DFT results

Crystal; Space group; Method; Result
Y4BiAs2Se; P2/m; r2SCAN+rVV10; "normalized first moment of the occupied As 4s projected density of states about EF -11.27 eV; occupation n_4p per As atom 4.0; normalized first moment of the occupied As 4p projected density of states about EF -3.22 eV; occupation n_4p per Se atom 4.7; normalized first moment of the occupied Se 4p projected density of states about EF -4.54 eV"
Mg2Rh2In3; C2/m; DFT-r2SCAN; "Rh 4d PDOS at EF (states/eV/Rh atom) 0.42; In 5s PDOS at EF (states/eV/In atom) 0.059; In 5p PDOS at EF (states/eV/In atom) 0.36"
WRh2Ga; I4/mmm; DFT-PBEsol; mean atomic volume 14.1 A^3/atom
Mg5TiRh6; Cmmm; DFT-r2SCAN; "bare intraband plasma frequency ħω_p 5.56 eV; minimum Drude plasma frequency over polarization directions 5.36 eV; position of the lowest plasmon resonance 7.82 eV; −ε′/ε″ (633 nm) 0.05; total solar absorptance of an opaque surface 38 %; luminous transmittance of a 10 nm thick film 25 %"
TaPdSe5; Cmcm; r2SCAN+rVV10; density of states at the Fermi level with spin-orbit coupling 0.21 per eV per atom
Cm2SCl4; C2/c; DFT-r2SCAN; "minimum Cm–Cl interatomic distance 2.78 Å; minimum Cm–S interatomic distance 2.79 Å"
Pd2S3; R-3m; PBEsol+DMFT; "highest long-lived on-site d-electron moment in the paramagnetic (PM) phase 0.074 μ_B; max. instantaneous d moment 0.974 μ_B; m*/m_band 1.074"
BaPdCuAl; R3m; DFT-r2SCAN; "principal component of the electric field gradient at the barium site -17.5 ×10²¹ V/m²; EFG asymmetry parameter η at the Ba site 0.00; magnitude of the Ba quadrupole coupling constant 99.6 MHz; highest pure quadrupole resonance frequency of barium 49.8 MHz; principal component of the electric field gradient at the palladium site 9.85 ×10²¹ V/m²; EFG asymmetry parameter η at the Pd site 0.00"